Simulation summary

HSE06 gives PdPt₅Ta₄ (P4/mmm) (uniaxial strain ∥ [100]: +4.5%, transverse dimensions constant) (remark: doubtful) an E_strained − E_unstrained of 39.85 meV atom⁻¹.
MACE-MPA-0 (machine-learned potential) gives Pd₂Si₂U (I4/mmm) (biaxially strained by +2.4% in the (001) plane) an E_strained − E_unstrained of 7.919 meV atom⁻¹ and an average of the two in-plane principal stresses (tension taken as positive) of 2.960 GPa.
PBEsol gives Al₂CuInO₄ (P6̄m2) (-2.25% axial strain in the [112̄0] direction) an E_strained − E_unstrained of 5.238 meV atom⁻¹ and a σ_uniaxial (tensile > 0) of -6.798 GPa.
CHGNet 0.3.0 (machine-learned potential) predicts that monoclinic Cu₂S₃Si (biaxially strained by -1.5% in the (001) plane) has an E_strained − E_unstrained of 1.818 meV atom⁻¹ and an average of the two in-plane principal stresses (tension taken as positive) of -1.112 GPa.